First-principles data

Al2Pt2NiCoTi2 [P-4m2, no. 115] was studied in r2SCAN meta-GGA, where its average Bader charge of Ti equals 1.52 e, its average Bader charge of Co equals -0.58 e, its average Bader charge of Ni equals -0.77 e, its average Bader charge of Pt equals -2.68 e and its average Bader charge of Al equals 1.84 e.

Sn4Te3Se [Cmmm] was studied in r2SCAN+SOC (remark: The undoped crystal's own electrons and holes change the coefficient by 10 μV/K or more up to 10¹⁹ per cm³ at 300 K, up to 10¹⁹ at 600 K and up to 10²⁰ at 900 K, and the second set's often at heavier doping and lower temperature too. Those values, of which some even have their sign reversed, hang on the overlap, and on giving electrons and holes the same relaxation time. r2SCAN can close a real gap. HSE06 gives these bands no gap), where its undoped electrical conductivity over relaxation time along the c axis at 300 K equals 3.0 ×10¹⁸ per Ω m s, its undoped electrical conductivity over relaxation time along the c axis at 600 K equals 5.7 ×10¹⁸ per Ω m s and its undoped electrical conductivity over relaxation time along the c axis at 900 K equals 11 ×10¹⁸ per Ω m s.

Ge(SO4)2 (germanium(IV) sulfate) [C2/c, no. 15] was studied in r2SCAN+rVV10 shifted to the HSE06 gap, where its optical absorption edge at 1 μm⁻¹ (direct transitions only) equals 6.45 eV, its calculated absorption threshold measured from the band-gap energy equals 0.38 eV, its optical absorption edge at 10 μm⁻¹ (direct transitions only) equals 7.35 eV, its direct absorption coefficient at 589 nm equals 0.00 per μm and its ideal solar conversion efficiency of a 0.5 micron thick PV cell without phonon-assisted absorption equals 0.0 %.

Pd3La2GeSi4 [P-4m2, no. 115] was studied in r2SCAN meta-GGA, where its principal EFG component V_zz at the La site equals -5.04 ×10²¹ V/m², its asymmetry parameter of the electric field gradient at La equals 0.72, its magnitude of the La quadrupole coupling constant equals 25.1 MHz, its highest NQR transition frequency for La equals 5.09 MHz, its principal EFG component V_zz at the Ge site equals -11.6 ×10²¹ V/m² and its asymmetry parameter of the electric field gradient at Ge equals 0.00.

Within r2SCAN meta-GGA, amorphous Al0.9Tm0.1O1.5 on GaN (remark: a learned potential made the glass) is found to have a gate insulator density ρ_ins of 3.65 g/cm3 and an insulator's high-frequency relative permittivity ε_∞ of 2.75.

Within HSE06 hybrid DFT, CsV3O6(SeO3)2 [P63] is found to have a calculated band-gap energy of 4.03 eV.

Within r2SCAN with HSE06 band edges, an yttrium interstitial in Y4Al2O9 (YAM) [P2_1/c, no. 14] is found to have an acceptor ionization energy (0/-1) of 5.66 eV and a (0/-1) defect level below the bottom of the conduction band of 0.47 eV.

Mn5Ba6O16 [Cmce, no. 64] was studied in r2SCAN+U, where its elastic constant C11 equals 183 GPa, its elastic constant C12 equals 67.6 GPa, its elastic constant C13 equals 52.8 GPa, its elastic constant C22 equals 175 GPa, its elastic constant C23 equals 87.1 GPa and its elastic constant C33 equals 140 GPa.